DFT results

high-pressure UO3 | G0W0@r2SCAN (with r2SCAN's spin-orbit coupling added) | theoretical min. direct gap (G0W0, incl. SOC): 3.91 eV | theoretical E_g,dir − E_g (G0W0+SOC): 0.00 eV
ZnAl2Se4 [I-4] | G0W0@r2SCAN (with r2SCAN's spin-orbit coupling added) | theoretical min. direct gap (G0W0, incl. SOC): 3.80 eV | theoretical E_g,dir − E_g (G0W0+SOC): 0.00 eV
Sb2SeS2 [C2/m] | G0W0@r2SCAN (with r2SCAN's spin-orbit coupling added) | theoretical min. direct gap (G0W0, incl. SOC): 1.91 eV | theoretical E_g,dir − E_g (G0W0+SOC): 0.21 eV
scheelite-type KTcO4 [I41/a] | G0W0@r2SCAN (with r2SCAN's spin-orbit coupling added) | theoretical min. direct gap (G0W0, incl. SOC): 6.36 eV | theoretical E_g,dir − E_g (G0W0+SOC): 0.00 eV
tetragonal Ca4ZnO5 [I4] | G0W0@r2SCAN (with r2SCAN's spin-orbit coupling added) | theoretical min. direct gap (G0W0, incl. SOC): 5.54 eV | theoretical E_g,dir − E_g (G0W0+SOC): 0.07 eV
orthorhombic FrCsPtSb2 [Cmcm] | G0W0@r2SCAN (with r2SCAN's spin-orbit coupling added) | theoretical min. direct gap (G0W0, incl. SOC): 1.56 eV | theoretical E_g,dir − E_g (G0W0+SOC): 0.16 eV
HfNbONS2 [R3m] | G0W0@r2SCAN (with r2SCAN's spin-orbit coupling added) | theoretical min. direct gap (G0W0, incl. SOC): 1.81 eV | theoretical E_g,dir − E_g (G0W0+SOC): 0.19 eV
monoclinic Bi3SbS6 [P2_1/m] | G0W0@r2SCAN (with r2SCAN's spin-orbit coupling added) | theoretical min. direct gap (G0W0, incl. SOC): 1.37 eV | theoretical E_g,dir − E_g (G0W0+SOC): 0.21 eV